ScAu6Zn8 in R-3
functional: r2SCAN
ε2 at 3 eV excluding the intraband (Drude) term: 13
ε2 at 5 eV excluding the intraband (Drude) term: 4.8

Rh6CuIn5 in Cmmm
functional: r2SCAN
ε2 at 0.5 eV excluding the intraband (Drude) term: 30
ε2 at 0.75 eV excluding the intraband (Drude) term: 24
ε2 at 1 eV excluding the intraband (Drude) term: 26
ε2 at 1.25 eV excluding the intraband (Drude) term: 25
ε2 at 1.5 eV excluding the intraband (Drude) term: 22
ε2 at 2 eV excluding the intraband (Drude) term: 20